{"formula": "Sr2VGeO6", "sg": "Fm-3m", "xc": "PET-OMat-S (machine-learned potential)", "cell volume [Å³]": 469.0, "number of atoms in the cell": 40}